cubic Laves phase MgCu2(111)/cubic PbS(111) was studied in r²SCAN+rVV10 (remark: this method failed a lab check: work of separation), where its work of separation equals 1.51 J/m².